Within RPA on RPBE's orbitals, for r2SCAN's lowest face, cubic BN is found to have a surface energy in the random phase approximation of 3.23 J/m².
Within RPA on RPBE's orbitals, for r2SCAN's lowest face, MgZn2-type HfAl₂ is found to have a surface energy in the random phase approximation of 1.73 J/m².